| Formula | Space group | System | Theory | Remark | net magnetic moment of the defect with charge -1 [Bohr magnetons] |
|---|---|---|---|---|---|
| Si | - | substitutional Au impurity neighboring a C interstitial defect | HSE06 hybrid DFT | Au_Si–C_i(-1) can rearrange into a lower defect; Au_Si–C_i can rearrange into a lower defect; another spin is within 0.1 eV | 0 |
| alpha-quartz GeO₂ | P3₁21 | Hf-for-Ge substitution neighboring an Y-for-Ge substitution | HSE06 hybrid DFT | Hf_Ge–Y_Ge(-1) is lower with its parts further apart | 0 |